Simulation summary

Crystal, Space group, Functional, Result
tetragonal HoRu₂Si₂, "I4/mmm, #139", DFT-r2SCAN, volume of the unit cell (10 atoms) 163.7 Å³
cubic EuIn₃₀SnAs₃₂, "P4̄3m, #215", r2SCAN+rVV10, volume of the unit cell 1822 Å³; number of formula units Z 1; volume per atom 28.47 Å³
rhombohedral CsLaSTe, "R3m, #160", DFT-r2SCAN, "volume of the unit cell (hexagonal axes, 12 atoms) 455.2 Å³"
monoclinic Sc₄BN₅, "C2, #5", DFT-r2SCAN, volume of the unit cell 646.8 Å³; number of atoms in the cell 60
tausonite (STO), -, PET-MAD-S 1.6 (machine-learned potential), volume of the unit cell 59.58 Å³; number of atoms in the cell 5
SrMnO(BO3), Pnma, r2SCAN+U+rVV10, volume of the unit cell 321.2 Å³; number of formula units Z 4; volume per atom 11.47 Å³
rhombohedral Ti₂Pt₂GeSn, "R3m, #160", r2SCAN+D3(BJ)-ATM, volume of the unit cell (hexagonal axes) 333.0 Å³; number of atoms in the cell 18; volume per atom 18.50 Å³
trigonal Sb₂AlP₂As, "P3̄m1, #164", DFT-r2SCAN, volume of the unit cell 125.0 Å³; number of atoms in the cell 6
trigonal CdHgTe₂, "P3m1, #156", PET-OMAD-S (machine-learned potential), volume of the unit cell 137.7 Å³; number of atoms in the cell 4
orthorhombic Ni₆Al₅Ga, "Cmmm, #65", r2SCAN+rVV10, volume of the unit cell 280.2 Å³; number of atoms in the cell 24
tetragonal dicopper antimonide (Cu₂Sb), "P4/nmm, #129", PET-OMAD-S (machine-learned potential), volume of the unit cell (Z = 2) 94.60 Å³; volume per atom 15.77 Å³
cubic MnFe₇, "Im3̄m, #229", MEAM (force field), volume of the unit cell (Z = 2) 188.8 Å³
SrAu2O4, I41/a, MACE-MPA-0 (machine-learned potential), volume of the unit cell 410.3 Å³; number of formula units Z 4
tetragonal GdYSi₄, "I4̄m2, #119", DFT-PBEsol, volume of the unit cell (12 atoms) 225.2 Å³
SrSiO3, Pm-3m, PBEsol+D3, volume of the unit cell (5 atoms) 48.66 Å³; volume per atom 9.733 Å³
trigonal Hf₃NbC₂Si₂, "P3m1, #156", DFT-PBEsol, volume of the unit cell (Z = 1) 118.3 Å³